Simulation summary

r2SCAN meta-GGA predicts that ZrTa [P4/nmm] has an average QTAIM charge of Zr of 0.53 e and an average QTAIM charge of Ta of -0.53 e.
r2SCAN meta-GGA predicts that Gd₂PdSi₃ [P6/mmm] has an average QTAIM charge of Gd of 1.59 e, an average QTAIM charge of Pd of -1.33 e and an average QTAIM charge of Si of -0.61 e.